Computed values

According to r2SCAN+U, monoclinic CeSBr3 [C2/m, no. 12] has an E_above_hull of 165 meV atom⁻¹, a density of states at the Fermi energy of 0.83 per eV per atom, an unrenormalized Sommerfeld coefficient γ_0 of 9.80 mJ/(mol K²) and a D_calc of 4.41 g cm⁻³.